HSE06 gives Mg on Si's site next to P on Si's site in alpha-quartz SiO2 in P3221 (remark: the host may rearrange around Mg_Si–P_Si(+2)) a μ_spin(q = +2) of 1 μB. HSE06 gives the N-F pair (N_O–F_i) in baddeleyite (ZrO2) (remark: N_O–F_i can rearrange into a lower defect) a μ_spin(q = -2) of 0 μB.